Simulation summary

## thoreaulite (SnTa2O6), Ta_Sn defect
r2SCAN with HSE06 band edges results
remark: further charges may be stable
photoluminescence linewidth at room temperature for recombination of a conduction-band electron with the defect in charge state +3: 0.61 eV

## YAuGe (space group P63mc), holes
HSE06+SOC results
thermoelectric power at 900 K and a carrier density of 1e+18 cm⁻³: -14 μV/K
thermoelectric power at 900 K and a carrier density of 1e+19 cm⁻³: -13 μV/K
thermoelectric power at 900 K and a carrier density of 1e+20 cm⁻³: 0 μV/K

## chalcopyrite CdGeP2
DFT-r2SCAN results
elastic modulus c11: 113 GPa
elastic modulus c12: 54.0 GPa
elastic modulus c13: 58.3 GPa
elastic modulus c33: 100 GPa
elastic modulus c44: 52.6 GPa
elastic modulus c66: 50.2 GPa

## Sr4RhBr3 (space group P2/c)
r2SCAN+rVV10 results
average Bader charge of Sr: 1.34 e
average Bader charge of Rh: -2.55 e
average Bader charge of Br: -0.93 e

## SrCu2O3 (space group Cmmm), (101) face, terminated by SrCu2O3 over SrCu2O3
DFT-r2SCAN results
surface energy: 0.9 J/m2

## Pb3SnSe2Te2 (space group P4/mmm), ε = +1.5% along [110], all other strain components zero
PET-OMat-S (machine-learned potential) results
E_strain: 2.117 meV/atom
axial stress under uniaxial loading (tensile positive): 1.371 GPa

## Y2Cu2B2CN (space group P4mm)
DFT-r2SCAN results
zz component of the N electric-field-gradient tensor in its principal axis system: -2.66 ×10²¹ V/m²
asymmetry parameter η of the N EFG tensor: 0.00
absolute value of the nuclear quadrupole coupling constant of nitrogen: 1.31 MHz
highest-frequency N NQR line: 0.984 MHz

## Fm-3m Co2MnSi(110) on Fm-3m NaCl(110)
r2SCAN+rVV10 results
d_min (film–substrate): 2.53 angstrom
interface dipole: 1.60 eV

## ZrCoAl3 (space group Pnma)
DFT-r2SCAN results
ε′(633 nm): 5.0
imaginary part of the dielectric function at 633 nm: 17

## HfSiO4 (space group P21/c)
DFT-HSE06 results
theoretical direct gap E_g^dir: 6.13 eV
theoretical E_g (with SOC): 6.12 eV
experimental value: HfSiO4 (amorphous): band gap 6.0 eV

## SrPdCr2O8 (space group P-3)
DFT-r2SCAN results
energy above the ground-state hull: 65 meV/atom
crystal binding energy relative to isolated atoms: 4.84 eV/atom
ρ_calc: 4.06 g/cm3

## ScAg3Au (space group Cm)
DFT-r2SCAN results
average QTAIM atomic volume of Sc: 10.9 Å³
average QTAIM atomic volume of Ag: 18.5 Å³
average QTAIM atomic volume of Au: 22.2 Å³

## HfNbAsP (space group P63mc)
MS2 results
mean atomic volume: 18 Å^3/atom

## ilmenite-type TlSbO3, electrons
r2SCAN+SOC results
thermoelectric power at room temperature and a carrier density of 1e+18 cm⁻³: -642 μV/K
thermoelectric power at room temperature and a carrier density of 1e+19 cm⁻³: -444 μV/K
thermoelectric power at room temperature and a carrier density of 1e+20 cm⁻³: -246 μV/K
thermoelectric power at room temperature and a carrier density of 1e+21 cm⁻³: -63 μV/K

## Mn4Fe2Ga3 (space group C2/m)
DFT-r2SCAN results
ρ_calc: 7.34 g/cm3
ΔE vs. competing phases: 37 meV/atom
crystal binding energy relative to isolated atoms: 3.56 eV/atom
DOS at the Fermi level: 0.44 per eV per atom

## La2AlSn (space group Amm2)
DFT-r2SCAN results
zz component of the Al electric-field-gradient tensor in its principal axis system: 1.63 ×10²¹ V/m²
asymmetry parameter η of the Al EFG tensor: 0.92
absolute value of the nuclear quadrupole coupling constant of aluminum: 5.77 MHz
highest-frequency Al NQR line: 1.55 MHz
zz component of the Sn electric-field-gradient tensor in its principal axis system: -7.35 ×10²¹ V/m²
asymmetry parameter η of the Sn EFG tensor: 0.73

## TaNb4TiC3 (space group Cm), V_C (q = 0) defect (next to 4 Nb and 2 Ti), 36-atom host supercell, chemical potentials taken from the elemental phases
DFT-r2SCAN results
defect formation enthalpy ΔH_f: 3.0 eV

## Y2Si2O7 (space group P21/m), applied [001]–[010] shear of +4.5%
DFT-r2SCAN results
E_strain: 6.702 meV/atom
σ_shear: 3.697 GPa

## AcZn2PN4 (space group I-42m)
DFT-r2SCAN results
energy above the ground-state hull: 0.0 meV/atom
crystal binding energy relative to isolated atoms: 4.44 eV/atom
ρ_calc: 7.40 g/cm3
formation energy with SOC: -0.811 eV/atom

## As2Se2S (space group C2/m), Se_S defect
r2SCAN+rVV10 with HSE06 band edges results
E_ZPL (electron capture, initial charge -1): 0.61 eV
d_FC (electron capture, initial charge state -1): 0.44 eV
average phonon energy ⟨ħω⟩ for electron trapping at a defect of charge -1: 19 meV
lower limit of the Huang-Rhys parameter for electron capture at q = -1: 23.3
classical ΔE_b for nonradiative electron capture at charge -1: 0.02 eV

## Tl2NiRh3F12 (space group R-3m)
r2SCAN+U results
Ni local moment: 1.74 μ_B
Rh local moment: -0.24 μ_B

## Y2Cr3O12 (space group P-1)
DFT-HSE06 results
theoretical direct gap E_g^dir: 3.35 eV
theoretical E_g (with SOC): 3.30 eV

## CeOS (space group P4/nmm)
DFT-r2SCAN results
per-atom electron population of the occupied Ce(5d) states: 1.6
mean energy of the filled cerium 5d states measured from the valence band edge: -3.86 eV
per-atom electron population of the occupied Ce(4f) states: 0.9
mean energy of the filled cerium 4f states measured from the valence band edge: -1.99 eV
per-atom electron population of the occupied O(2p) states: 4.6
mean energy of the filled oxygen 2p states measured from the valence band edge: -3.83 eV

## Ba4TeSe2S (space group Imma)
r2SCAN+rVV10 shifted to the HSE06 gap results
refractive index in the long-wavelength limit: 2.22
ε_∞: 4.92
real part of the complex refractive index at 589 nm: 2.37
birefringence in the long-wavelength limit: 0.003
optical birefringence at 589 nm: 0.009
absorption threshold for vertical transitions at α = 1 μm⁻¹: 2.86 eV

## Ca3EuMn2O8 (space group P4mm)
r2SCAN+U results
mean atomic volume: 12 Å^3/atom

## KBeP (space group P-6m2)
vdW-DF2 results
stiffness matrix element C13: 8.08 GPa
stiffness matrix element C33: 76.51 GPa
stiffness matrix element C44: 19.21 GPa
Voigt-Reuss-Hill Poisson ratio ν_VRH: 0.199
longitudinal sound speed in the polycrystalline material: 6.644 km s⁻¹
v_t (polycrystal): 4.073 km s⁻¹

## Li2O (space group Fm-3m)
vdW-DF3-opt2 results
bulk modulus B: 84 GPa
experimental value: bulk modulus 90 GPa (anti-fluorite)

## BaLaPtTe3 (space group Cmcm)
r2SCAN+rVV10 results
unscreened intraband plasma energy: 1.95 eV
minimum Drude plasma frequency over polarization directions: 1.36 eV
lowest plasmon energy: 1.31 eV
width Δ(ħω) of the transparency band above the plasmon: 0.00 eV
solar absorptivity of the opaque material: 68 %
light transmittance τ_v of a 10 nm layer: 55 %

## Zr6CN2 (space group P-31m), (10-10) face, film thickness 4.9 Å
SOGGA results
density of states N(E) averaged over approximately E_F ± 0.2 eV: 0.903 states/eV per atom

## Pd2MoO6 (space group P42/mnm)
DFT-r2SCAN results
elastic modulus c11: 217 GPa
elastic modulus c12: 171 GPa
elastic modulus c13: 176 GPa
elastic modulus c33: 411 GPa
elastic modulus c44: 76.6 GPa
elastic modulus c66: 168 GPa

## Ag5InF8 (space group I-4)
DFT-r2SCAN results
nearest-neighbour bond length d(In–F): 2.15 angstrom
nearest-neighbour bond length d(Ag–F): 2.36 angstrom

## zinc tin arsenide (110) with an antimony selenide (100) overlayer
r2SCAN+rVV10 results
W_sep: 0.50 J/m2
d_min (film–substrate): 2.42 angstrom
interface dipole: -0.31 eV